Simulation summary

HSE run on Mo2As3 (molybdenum arsenide) in C2/m, no. 12 (remark: doubtful: it includes the strain energy of another functional's geometry) finished: formation energy = -0.33 eV/atom
r²SCAN run on Mg2RhSi (magnesium rhodium silicide) in P63/mmc, no. 194 finished: formation energy = -0.58 eV/atom
r²SCAN run on Fe-Co-Ir compound Fe3Co2Ir in Cmmm, no. 65 finished: formation energy = -0.20 eV/atom
r²SCAN run on Ti2PdIn in P4/mmm finished: formation energy = -0.42 eV/atom
r2SCAN+rVV10 run on Ni2MoSe5 (nickel molybdenum selenide) in C2/m, no. 12 finished: formation energy = -0.42 eV/atom
r²SCAN run on ordered Cs2MgSn0.5Si0.5 in Amm2, no. 38 finished: formation energy = -0.13 eV/atom
r²SCAN run on Ag-Sn compound Ag5Sn in P-62m, no. 189 finished: formation energy = 0.02 eV/atom
SOGGA11 run on Ta-Ir-Al compound TaIr3Al2 in P63/mmc, no. 194 finished: formation energy = -0.87 eV/atom
r²SCAN run on Ca5Ga2As (calcium gallium arsenide) in I4/mcm, no. 140 finished: formation energy = -0.67 eV/atom
GGA-PBEsol run on Hf-W compound Hf5W4 in I4/mmm, no. 139 finished: formation energy = 0.07 eV/atom
r²SCAN run on SrYIn in Pnma finished: formation energy = -0.45 eV/atom
r²SCAN run on SrPtAs2 (strontium platinum arsenide) in Cmcm, no. 63 (remark: doubtful: it includes the strain energy of another functional's geometry) finished: formation energy = -0.93 eV/atom
HSE06+D3 run on dinickel silicide in Pnma, no. 62 finished: formation energy = -0.69 eV/atom [expt.: formation enthalpy -34.1 kcal/mol (orthorhombic, 298 K)]
GGA-PBEsol run on ZrMoAl6 in P4/mmm finished: formation energy = -0.38 eV/atom
r²SCAN run on Sr-Cu-Au compound Sr2Cu3Au in Fmmm, no. 69 finished: formation energy = -0.26 eV/atom
PET-OMat-S (machine-learned potential) run on Mo3HfSe2Te6 in P3m1, no. 156 (remark: doubtful: it includes the strain energy of another functional's geometry) finished: formation energy = -0.46 eV/atom
r2SCAN+rVV10 run on C2H3Cd2N3O5S in C2/c finished: formation energy = -0.80 eV/atom
r²SCAN run on Ba-Pd-Cu-Al compound BaPdCuAl in R3m, no. 160 finished: formation energy = -0.49 eV/atom
PET-OMAD-S (machine-learned potential) run on Mg3Hf3Ir3InGa2 in Imm2 finished: formation energy = -0.46 eV/atom
r²SCAN run on Ti9Mn3CN2 in P-3m1 finished: formation energy = -0.75 eV/atom
r²SCAN run on SrZn4O5 (strontium zinc oxide) in P3m1, no. 156 finished: formation energy = -1.75 eV/atom
r2SCAN+rVV10 run on Sc-Ag-Cu-Cd compound ScAgCuCd in F-43m, no. 216 finished: formation energy = -0.21 eV/atom
r²SCAN run on Mn2Fe2Ir2AlB2 in Cmmm finished: formation energy = -0.46 eV/atom
r²SCAN run on ordered Ba0.5Sr0.5In0.5Ga0.5 in Amm2, no. 38 finished: formation energy = -0.47 eV/atom